{"compound": "SrCuBi", "space_group": "P-6m2, #187", "method": "PET-MAD-S 1.6 (machine-learned potential)", "Voigt–Reuss–Hill shear modulus [GPa]": 29.13, "polycrystalline Young's modulus (Hill) [GPa]": 72.03, "C11 [GPa]": 100.4, "C12 [GPa]": 32.14, "C13 [GPa]": 20.41, "C33 [GPa]": 71.88}
{"compound": "CsNa2Bi", "space_group": "Pmmn, #59", "system": "at the lattice parameters of RbNa2Bi", "method": "DFT (PBEsol)", "Voigt–Reuss–Hill shear modulus [GPa]": 5.71, "polycrystalline Young's modulus (Hill) [GPa]": 15.04, "VRH Poisson's ratio": 0.317, "longitudinal wave speed cL in a polycrystal [km/s]": 2.224, "transverse wave speed cT in a polycrystalline solid [km/s]": 1.153, "Debye temperature derived from elastic moduli [K]": 114.8}
{"compound": "Li2PbF6", "space_group": "P-31m", "method": "DFT (PBEsol)", "Voigt–Reuss–Hill shear modulus [GPa]": 32.38, "polycrystalline Young's modulus (Hill) [GPa]": 81.53, "C11 [GPa]": 90.26, "C12 [GPa]": 30.95, "C13 [GPa]": 42.27}
{"compound": "ordered NbMo2.5W2.5", "space_group": "P2/c, #13", "system": "(2,2) superlattice", "method": "PET-OMat-S (machine-learned potential)", "Voigt–Reuss–Hill shear modulus [GPa]": 110.2, "polycrystalline Young's modulus (Hill) [GPa]": 289.1, "VRH Poisson's ratio": 0.311, "longitudinal wave speed cL in a polycrystal [km/s]": 5.469, "transverse wave speed cT in a polycrystalline solid [km/s]": 2.864, "Debye temperature derived from elastic moduli [K]": 376.0}
{"compound": "MoZrW2C4", "space_group": "P2/m", "method": "PET-OMAD-S (machine-learned potential)", "Voigt–Reuss–Hill shear modulus [GPa]": 148.8, "polycrystalline Young's modulus (Hill) [GPa]": 385.1, "VRH Poisson's ratio": 0.294, "longitudinal wave speed cL in a polycrystal [km/s]": 6.618, "transverse wave speed cT in a polycrystalline solid [km/s]": 3.571, "Debye temperature derived from elastic moduli [K]": 538.1}
{"compound": "SrMnSnSb", "space_group": "Cmcm, #63", "method": "MACE-MPA-0 (machine-learned potential)", "remark": "doubtful: it relaxed to a cell whose proportions differ from the given one's by over 8%", "Voigt–Reuss–Hill shear modulus [GPa]": 16.63, "polycrystalline Young's modulus (Hill) [GPa]": 44.53, "highest Gamma-point phonon wavenumber of the calculated cell [cm⁻¹]": 224.0, "VRH Poisson's ratio": 0.339, "longitudinal wave speed cL in a polycrystal [km/s]": 3.428, "transverse wave speed cT in a polycrystalline solid [km/s]": 1.692}
{"compound": "cristobalite-type PNO", "space_group": "I2_12_12_1, #24", "method": "PET-OMAD-S (machine-learned potential)", "Voigt–Reuss–Hill shear modulus [GPa]": 54.17, "polycrystalline Young's modulus (Hill) [GPa]": 117.4, "VRH Poisson's ratio": 0.083, "longitudinal wave speed cL in a polycrystal [km/s]": 6.688, "transverse wave speed cT in a polycrystalline solid [km/s]": 4.509, "Debye temperature derived from elastic moduli [K]": 628.6}
{"compound": "ZnCd4S5", "space_group": "I-4", "method": "Stillinger-Weber (force field)", "Voigt–Reuss–Hill shear modulus [GPa]": 37.93, "polycrystalline Young's modulus (Hill) [GPa]": 94.77, "C11 [GPa]": 110.2, "C12 [GPa]": 38.52, "C13 [GPa]": 41.27, "C33 [GPa]": 105.0}
{"compound": "NbCoPdSi2", "space_group": "I-4m2, #119", "method": "HSE06 hybrid DFT", "remark": "doubtful", "Voigt–Reuss–Hill shear modulus [GPa]": 60.41, "polycrystalline Young's modulus (Hill) [GPa]": 163.5, "C11 [GPa]": 225.8, "C12 [GPa]": 179.6, "C13 [GPa]": 142.9, "C33 [GPa]": 288.4}
{"compound": "Mn4Ga4AlIn3", "space_group": "Imm2", "method": "r2SCAN meta-GGA", "remark": "not the ground state; doubtful", "Voigt–Reuss–Hill shear modulus [GPa]": 38.84, "polycrystalline Young's modulus (Hill) [GPa]": 96.13, "highest Gamma-point phonon wavenumber of the calculated cell [cm⁻¹]": 327.0, "ΔH_mix relative to MnGaAl (Amm2) and MnGaIn (Amm2) [meV/atom]": 5.928, "VRH Poisson's ratio": 0.237, "longitudinal wave speed cL in a polycrystal [km/s]": 4.192}
{"compound": "Hf2OBr5", "space_group": "I4/mmm, #139", "method": "SevenNet-l3i5 (machine-learned potential)", "Voigt–Reuss–Hill shear modulus [GPa]": 22.58, "polycrystalline Young's modulus (Hill) [GPa]": 58.00, "VRH Poisson's ratio": 0.284, "longitudinal wave speed cL in a polycrystal [km/s]": 3.931, "transverse wave speed cT in a polycrystalline solid [km/s]": 2.159, "Debye temperature derived from elastic moduli [K]": 223.2}
{"compound": "Sr3Al", "space_group": "P4/mmm, #123", "method": "PET-OMat-S (machine-learned potential)", "Voigt–Reuss–Hill shear modulus [GPa]": 10.21, "polycrystalline Young's modulus (Hill) [GPa]": 25.38, "C11 [GPa]": 30.64, "C12 [GPa]": 10.31, "C13 [GPa]": 11.53, "C33 [GPa]": 21.79}
{"compound": "LiSrAs", "space_group": "Pnma", "method": "DFT (PBEsol)", "Voigt–Reuss–Hill shear modulus [GPa]": 30.50, "polycrystalline Young's modulus (Hill) [GPa]": 73.59, "VRH Poisson's ratio": 0.206, "longitudinal wave speed cL in a polycrystal [km/s]": 4.455, "transverse wave speed cT in a polycrystalline solid [km/s]": 2.710, "Debye temperature derived from elastic moduli [K]": 315.3}
{"compound": "La6CO5", "space_group": "C2/m", "method": "MACE-MPA-0 (machine-learned potential)", "Voigt–Reuss–Hill shear modulus [GPa]": 57.65, "polycrystalline Young's modulus (Hill) [GPa]": 149.3, "VRH Poisson's ratio": 0.295, "longitudinal wave speed cL in a polycrystal [km/s]": 5.173, "transverse wave speed cT in a polycrystalline solid [km/s]": 2.791, "Debye temperature derived from elastic moduli [K]": 358.6}
{"compound": "Zn2ZrO4", "space_group": "Pbam", "method": "rigid-ion Morse (force field)", "Voigt–Reuss–Hill shear modulus [GPa]": 71.89, "polycrystalline Young's modulus (Hill) [GPa]": 190.1, "VRH Poisson's ratio": 0.322, "longitudinal wave speed cL in a polycrystal [km/s]": 6.879, "transverse wave speed cT in a polycrystalline solid [km/s]": 3.525, "Debye temperature derived from elastic moduli [K]": 517.4}
{"compound": "W5Nb3", "space_group": "Pm, #6", "method": "MACE-MPA-0 (machine-learned potential)", "Voigt–Reuss–Hill shear modulus [GPa]": 64.04, "polycrystalline Young's modulus (Hill) [GPa]": 176.6, "VRH Poisson's ratio": 0.379, "longitudinal wave speed cL in a polycrystal [km/s]": 4.745, "transverse wave speed cT in a polycrystalline solid [km/s]": 2.094, "Debye temperature derived from elastic moduli [K]": 273.6}